Computed values

With r2SCAN meta-GGA, we obtain for the (3 0 1̄) surface plane of Zr₅Mo [No. 12] an E_surf of 1.8 J m-2. Calculations on the (0 0 1) surface plane of ferrous iodide [No. 12] (I termination above Fe) with r2SCAN+U+rVV10 yield an E_surf of 0.1 J m-2. Calculations on the (211) surface of B2 MgAg [Pm-3m] with r2SCAN meta-GGA yield an E_surf of 1.1 J m-2. With r2SCAN meta-GGA, we obtain for the (111) surface of In3GaN4 [Cm] (remark: may be polar) an E_surf of 1.6 J m-2. Calculations on the (1 1 3) surface plane of Ag₂HgGeTe₂S₂ [No. 42] with r2SCAN+rVV10 yield an E_surf of 0.4 J m-2. Calculations on the (10-11) surface of NiAs-type ScTe [P63/mmc] with r2SCAN meta-GGA yield an E_surf of 0.8 J m-2. Calculations on the (0 1 1) surface plane of ScPSe₂S₂ [No. 2] (Se termination above S, P and Sc) with r2SCAN+rVV10 yield an E_surf of 0.2 J m-2. With r2SCAN meta-GGA, we obtain for the (2 1 1) surface plane of BaO₃ [No. 113] (remark: may be polar) an E_surf of 0.7 J m-2. With SOGGA, we obtain for the (100) surface of La3NiCu3 [C2/m] (10.0 Å film) (remark: doubtful: it includes the strain energy of another functional's geometry) an E_surf of 1.2 J m-2. With r2SCAN+rVV10, we obtain for the (1 0 0) surface plane of Mo₃Sb₄AsTe₂ [No. 139] an E_surf of 1.2 J m-2. With r2SCAN meta-GGA, we obtain for the (013) surface of Mg6Sn2Ge [Immm] (ending in Mg over 2 Mg) an E_surf of 0.6 J m-2. Calculations on the (0 1 0) surface plane of Rb₂LiAs [No. 63] (t_film = 8.2 Å) with rMS-RPBEl (remark: doubtful: it includes the strain energy of another functional's geometry) yield an E_surf of 0.3 J m-2. Calculations on the (3 3 1) surface plane of W₇Mo₂₄Pt [No. 225] with DFT (PBEsol) yield an E_surf of 3.4 J m-2. Calculations on the (010) surface of SrPdIn2 [Cmcm] with r2SCAN meta-GGA yield an E_surf of 0.7 J m-2. Calculations on the (011̄2) surface plane of L1₁-ordered PtCu with r2SCAN meta-GGA yield an E_surf of 1.7 J m-2. Calculations on the (1 1 0) surface plane of AgCu₂ [No. 139] (t_film = 5.7 Å) with SevenNet-l3i5 (machine-learned potential) yield an E_surf of 1.1 J m-2.